{"compound": "Cr2CeB6", "space_group": "Immm, orthorhombic", "method": "r²SCAN", "energy above hull (E_hull) [meV atom⁻¹]": 0.0, "cohesive energy [eV per atom]": 5.93, "N(E_F) [per eV per atom]": 0.32, "Sommerfeld constant without mass enhancement [mJ/(mol K²)]": 6.75, "mass density [g cm⁻³]": 6.19}
{"compound": "VSi3C4", "space_group": "R3m, rhombohedral", "system": "at the lattice parameters of NbSi3C4", "method": "PBEsol+DMFT", "electronic specific-heat coefficient γ [mJ/(mol K²)]": 15.384}
{"compound": "amorphous Fe83P10C7", "method": "r²SCAN", "remark": "a learned potential made the glass; some cells are partly ordered", "vibrational entropy (300 K) [k_B per atom]": 3.28, "vibrational zero-point energy [meV atom⁻¹]": 42.6}
{"compound": "SiPN3", "space_group": "P2_1, monoclinic", "method": "r²SCAN", "C_V at 50 K [J/(mol K)]": 2.5, "C_V at 100 K [J/(mol K)]": 15.0, "C_V at 200 K [J/(mol K)]": 43.5, "C_V at 298 K [J/(mol K)]": 66.0, "C_V at 600 K [J/(mol K)]": 100.5, "C_V at 1000 K [J/(mol K)]": 114.5}
{"compound": "Ru4Al3Ge", "space_group": "Im-3m", "method": "PBEsol", "directionally averaged linear coefficient of thermal expansion (CTE) at 300 K [ppm/°C]": 8.410, "Gruneisen gamma at 300 K": 2.022, "heat capacity at 300 K under constant pressure [J/(mol K)]": 185.36, "entropy S at T = 298.15 K [J/(mol K)]": 209.92}
{"compound": "TaIr2", "space_group": "C2/m", "method": "r²SCAN", "energy above hull (E_hull) [meV atom⁻¹]": 60, "cohesive energy [eV per atom]": 8.06, "N(E_F) [per eV per atom]": 0.61, "Sommerfeld constant without mass enhancement [mJ/(mol K²)]": 4.32, "mass density [g cm⁻³]": 20.43, "ΔH_f (incl. SOC) [eV per atom]": -0.667}
{"compound": "Cu5Ir5La2", "space_group": "Pmmm, orthorhombic", "method": "r²SCAN", "energy above hull (E_hull) [meV atom⁻¹]": 19, "cohesive energy [eV per atom]": 5.62, "N(E_F) [per eV per atom]": 0.56, "Sommerfeld constant without mass enhancement [mJ/(mol K²)]": 15.8, "mass density [g cm⁻³]": 13.12, "ΔH_f (incl. SOC) [eV per atom]": -0.381}
{"compound": "Pt2Mo", "space_group": "Immm, orthorhombic", "system": "uniaxially strained by -3% along [010]", "method": "PBEsol+DMFT", "electronic specific-heat coefficient γ [mJ/(mol K²)]": 4.701}